Computed values

Si3As4 (P-43m); the RPA on the bulk modulus (on r2SCAN's orbitals); B_RPA: 68 GPa
orthorhombic BCo (No. 62); the RPA on the bulk modulus (on r2SCAN's orbitals); B_RPA: 313.9 GPa